DFT results

r2SCAN+rVV10 predicts that the AuCsC₈ (001) surface (Pmmm, orthorhombic) (remark: perhaps lowered by a distortion) has a specific surface energy of 0.34 J/m^2.